We ran r2SCAN on MgFeIr2 (Fm-3m) and found that its total spin moment is 4.18 μB per formula unit.
When cubic Pt$_{8}$Si$_{3}$ (Pm$\bar{3}$m, cubic) is calculated with r2SCAN, the total spin moment is 0.00 μB per formula unit.
When rhombohedral SrFe$_{2}$TiO$_{6}$ (R32, rhombohedral) is calculated with BLYP (remark: not the ground state), the total spin moment is 7.73 μB per formula unit.
When HgBe3O4 (Pca21) is calculated with r2SCAN+rVV10, the total spin moment is 0.00 μB per formula unit.
We ran r2SCAN+rVV10 on monoclinic Ca$_{6}$P$_{2}$N (P2$_{1}$/c, monoclinic) and found that its total spin moment is 1.00 μB per formula unit.
We ran r2SCAN+rVV10 on orthorhombic In$_{4}$SnTe$_{7}$ (Pmn2$_{1}$, orthorhombic) and found that its total spin moment is 0.00 μB per formula unit.
We ran HSE06 on Cs2InSbCl6 (Fm-3m) and found that its total spin moment is 0.00 μB per formula unit.
When hexagonal Co$_{9}$NiIr$_{2}$ (P$\bar{6}$2m, hexagonal) is calculated with PBEsol (remark: another spin order may be lower), the total spin moment is 14.82 μB per formula unit.
We ran r2SCAN+U+rVV10 on monoclinic Fe$_{7}$O$_{7}$(OH)$_{5}$ (Cm, monoclinic) (remark: the magnetic order is undecided) and found that its total spin moment is 3.00 μB per formula unit.
We ran r2SCAN on trigonal MoO6PaSc (P-31c) and found that its total spin moment is 2.00 μB per formula unit.
We ran LDA on RuFe6 (C2/m) (remark: another spin order may be lower) and found that its total spin moment is 13.92 μB per formula unit.
When tetragonal VMoTaO$_{6}$ (P4$_{2}$nm, tetragonal) is calculated with PBEsol (remark: not the ground state), the total spin moment is 3.96 μB per formula unit.
We ran r2SCAN on orthorhombic CrMn$_{4}$C$_{3}$ (Cmcm, orthorhombic) and found that its total spin moment is 10.76 μB per formula unit.
We ran PBE+U on tetragonal FeSb$_{2}$F$_{12}$ (I$\bar{4}$2d, tetragonal) (remark: another spin order may be lower) and found that its total spin moment is 4.00 μB per formula unit.
We ran r2SCAN on monoclinic CuWO$_{3}$F$_{2}$ (P2$_{1}$/m, monoclinic) and found that its total spin moment is 0.00 μB per formula unit.
We ran r2SCAN on ReAlSi (I41/amd) and found that its total spin moment is 0.00 μB per formula unit.
When orthorhombic MnFeSi$_{8}$ (Cmmm, orthorhombic) is calculated with PBEsol, the total spin moment is 0.38 μB per formula unit.
We ran HSEsol on tetragonal BaSr$_{4}$O$_{5}$ (I4/m, tetragonal) and found that its total spin moment is 0.00 μB per formula unit.
We ran r2SCAN+U on rhombohedral CaVO$_{2}$ (R$\bar{3}$m, rhombohedral) and found that its total spin moment is 0.00 μB per formula unit.
When cubic Mg$_{4}$Rh$_{6}$CuAs$_{6}$ (Im$\bar{3}$m, cubic) is calculated with r2SCAN, the total spin moment is 0.00 μB per formula unit.
We ran r2SCAN on hexagonal Zr$_{12}$CdTlC$_{6}$Te$_{4}$ (P$\bar{6}$, hexagonal) and found that its total spin moment is 0.00 μB per formula unit.
We ran mBEEF on hexagonal MnCuGa (P6$_{3}$/mmc, hexagonal) (remark: other calculations of this phase find no net moment) and found that its total spin moment is 3.64 μB per formula unit.
We ran r2SCAN on tetragonal CrPt$_{6}$Zn (P4/mmm, tetragonal) and found that its total spin moment is 0.00 μB per formula unit.
We ran PBEsol on cubic ErPdBi (F$\bar{4}$3m, cubic) (remark: other calculations of this phase find no net moment) and found that its total spin moment is 2.71 μB per formula unit.